Calculated properties

compound; space group; case; method; 50% thermal conductivity accumulation frequency [cm⁻¹]; 90% thermal conductivity accumulation frequency [cm⁻¹]
AgZn2BO4; I-42m; at 600 K; r2SCAN meta-GGA; 57; 186
BaPdPtO6; No. 149; at T = 300 K; r2SCAN meta-GGA; 63; 218
MgZnGe2O6; No. 15; at T = 300 K; r2SCAN meta-GGA; 65; 234
CaGeF6; No. 148; at T = 300 K; r2SCAN meta-GGA; 40; 334
Rb3TaS4; Pnma; at 300 K; r²SCAN+rVV10; 25; 80
h-TiAl2; -; at T = 600 K; r2SCAN meta-GGA; 176; 274
TiMnPtAl; No. 216; at T = 600 K; r2SCAN meta-GGA; 77; 271
RhBO3; No. 167; at T = 300 K; r2SCAN meta-GGA; 120; 220
ScVCo2Sb2; No. 31; at T = 300 K; r2SCAN meta-GGA; 68; 141
CaZn2Ti2O7; Imm2; at 600 K; r2SCAN meta-GGA; 74; 345
Y2NBr2Cl; No. 12; at T = 300 K; r²SCAN+rVV10; 49; 145